We ran HSE06 + SOC on electron transport in monoclinic TaMg2N3 in C2/c and found that its Seebeck coefficient at 300 K (doping 1e+18 per cm³) is -501 μV/K, its Seebeck coefficient at 300 K (doping 1e+19 per cm³) is -305 μV/K, its Seebeck coefficient at 300 K (doping 1e+20 per cm³) is -129 μV/K and its Seebeck coefficient at 300 K (doping 1e+21 per cm³) is -35 μV/K.